{"compound": "cubic SrF2 (110)/rhombohedral LiRhO2 (10-14) heterostructure", "method": "r2SCAN+rVV10 with HSE06 band edges", "valence-band edge of SrF2 above that of LiRhO2 [eV]": -4.37, "conduction-band edge of SrF2 above that of LiRhO2 [eV]": 1.32}